DFT results

## ScNb$_{3}$O$_{6}$ in R$\bar{3}$, rhombohedral
GGA-PBE results
total magnetization per formula unit: 0.00 μ_B

## ThMgRh$_{2}$ in Fm$\bar{3}$m, cubic
r2SCAN+rVV10 results
net moment: 0.00 μB/formula unit

## Mn$_{4}$SiSe$_{8}$ in F$\bar{4}$3m, cubic
r²SCAN results
total magnetization per formula unit: 15.84 μ_B

## SrIn2AsP in P21/m
r2SCAN+rVV10 results
total spin moment: 0.00 μB per formula unit

## NaTmS$_{2}$ in R$\bar{3}$m, rhombohedral
r²SCAN results
remark: 4f moments left out
net magnetic moment: 0.00 μB per formula unit

## Ag$_{2}$MgAl$_{2}$Se$_{5}$ in P2$_{1}$, monoclinic
r2SCAN+rVV10 results
net moment per formula unit: 0.00 μB

## Sr3MnBi2O9 in P-3m1
LDA results
remark: another spin order may be lower
net magnetic moment: 3.21 μB per formula unit

## RbCuMnS2 in I-4m2
mBJ results
remark: other calculations of this phase find no net moment
net magnetic moment: 5.0 μB/formula unit

## TaRu$_{2}$H in Immm, orthorhombic
rev-vdW-DF2 results
magnetic moment: 0.00 μB per formula unit

## NH$_{4}$Cl$_{3}$ in R3m, rhombohedral
r²SCAN results
total spin moment: 0.00 μB/formula unit

## K$_{2}$Na$_{2}$CdP$_{2}$ in R$\bar{3}$m, rhombohedral
r²SCAN results
magnetic moment: 0.00 μB/formula unit

## Ba3RuP3 in P1
r²SCAN results
magnetic moment: 0.00 μB per formula unit

## BaMnO3 in P63cm
GGA-PBEsol results
remark: other calculations of this phase find no net moment
magnetic moment: 3.0 μB per formula unit

## La$_{2}$PdAs$_{2}$ in P6$_{3}$/mmc, hexagonal
r2SCAN+rVV10 results
total spin moment: 0.00 μB per formula unit

## Co$_{2}$NiAl$_{3}$ in P3m1, trigonal
LDA results
remark: another spin order may be lower
total spin moment: 3.10 μB per formula unit

## Co$_{2}$Pd$_{3}$ in R$\bar{3}$m, rhombohedral
r²SCAN results
magnetic moment: 4.79 μB/formula unit

## AuCrS2 in R3m
revPBE results
remark: other calculations of this phase find no net moment
net magnetic moment: 2.99 μB/formula unit

## Na4FeB2O6 in Pnnm
r²SCAN results
remark: another spin order may be lower
magnetic moment per formula unit: 4.00 μB

## Sc$_{2}$GeTe$_{4}$ in R$\bar{3}$m, rhombohedral
vdW-DF-cx results
total magnetization per formula unit: 0.00 μ_B

## TiNb$_{2}$C$_{3}$ in Immm, orthorhombic
r²SCAN results
net magnetic moment: 0.00 μB per formula unit

## Cu3Fe4V6O24 in P1
r2SCAN+U results
magnetic moment per formula unit: 1.00 μB

## AlS in P63/mmc
r²SCAN results
magnetic moment: 0.00 μB per formula unit

## CsLa$_{2}$AgSe$_{4}$ in C2/m, monoclinic
r2SCAN+rVV10 results
total magnetic moment: 0.00 μB/formula unit

## LaNi$_{2}$Pt$_{3}$ in Cmmm, orthorhombic
GGA-PBE results
remark: another spin order may be lower
total magnetic moment per formula unit: 0.77 μB

## CsCoNpSe$_{3}$ in Cmcm, orthorhombic
r2SCAN+rVV10 results
magnetic moment: 0.00 μB/formula unit

## Pb$_{2}$Sc$_{5}$Zr$_{2}$N$_{6}$ in P6$_{3}$/mmc, hexagonal
r2SCAN+rVV10 results
net moment per formula unit: 0.00 μB

## CsCrVCl6 in P312
HSE results
total spin moment per formula unit: 6.00 μB

## MnCrTeSeI in Pnma, orthorhombic
r2SCAN+rVV10 results
total spin moment: 8.0 μB/formula unit

## RbSrI3 in R3c
vdW-DF3-opt2 results
total magnetic moment: 0.00 μB/formula unit

## Li$_{6}$CoO$_{4}$ in P4$_{2}$/nmc, tetragonal
HSE results
remark: other calculations of this phase find no net moment
net moment: 3.00 μB/formula unit

## Fe3Si in Fm-3m
LDA results
net moment per formula unit: 4.0 μB

## UPS in P4/nmm
r²SCAN results
magnetic moment: 2.32 μB per formula unit